{"compound": "IrInO4", "space_group": "No. 14", "method": "r2SCAN", "total spin moment [μB/formula unit]": 0.00}
{"compound": "Ir2PtSrO6", "space_group": "No. 12", "method": "r2SCAN", "M_tot [μB per formula unit]": 0.00}
{"compound": "Ga3Zn4CuNd2", "space_group": "No. 115", "method": "r2SCAN", "remark": "another spin order may be lower", "total magnetic moment [μB/formula unit]": 6.79}
{"compound": "Re3WHf2", "space_group": "No. 40", "method": "r2SCAN", "total spin moment per formula unit [μB]": 0.00}